MACE-MPA-0 (machine-learned potential) gives NiGe3S4 (Pmmm) a unit-cell volume of 147.1 Å³, a number of formula units Z of 1 and a volume per atom of 18.38 Å³.